Computed values

intermetallic Sr₃Rh₂Bi₄ (C2/m, No. 12) was studied in r2SCAN+rVV10, where its reflectance (450 nm) equals 40 %, its reflectance (550 nm) equals 46 %, its reflectance (633 nm) equals 49 % and its reflectance (650 nm) equals 49 %.

Within r2SCAN meta-GGA, Zr₂AlN (zirconium aluminum nitride) (R3̄m, No. 166) is found to have a reflectance (450 nm) of 53 %, a reflectance (550 nm) of 55 %, a reflectance (633 nm) of 53 % and a reflectance (650 nm) of 53 %.